DFT results

| Crystal | Symmetry | Method | Energy of formation [eV per atom] | experimental value |
|---|---|---|---|---|
| BaSb2Zn2 | P-3m1 | DFT (r2SCAN) | -0.63 | - |
| PrBr3 | P63/m | r2SCAN+rVV10 | -2.19 | formation enthalpy -891.4 kJ/mol (298 K) |
| Ce2GdSi6 | P6/mmm | DFT (r2SCAN) | -0.64 | - |
| CGe4Sn | I-4m2 | DFT (PBEsol) | 0.49 | - |
| Cl6Tl4Zn | Pmn21 | r2SCAN+rVV10 | -1.28 | - |
| InNY3 | Pm-3m | DFT (PBE) | -1.03 | - |
| half-Heusler NiSnTi | - | DFT (PBEsol) | -0.59 | - |
| CoCu2MnS4 | I-42m | DFT (r2SCAN) | -0.45 | - |
| Br2HLi6N | Fm-3m | r2SCAN+D4 | -0.93 | - |
| Hg2ILa2 | P63/mmc | r2SCAN+rVV10 | -0.86 | - |
| SSeZr | P3m1 | r2SCAN+rVV10 | -1.68 | - |
| BiKNaSbSe4 | C2 | r2SCAN+rVV10 | -0.79 | - |
| wolframite InO4Ta | P2/c | r2SCANh | -2.65 | - |
| AgBiPb3Te5 | R3m | r2SCAN+rVV10 | -0.35 | - |
| LiN2Ti | I-42d | DFT (r2SCAN) | -0.76 | - |
| RbIrPbH6 | F-43m | DFT (r2SCAN) | -0.17 | - |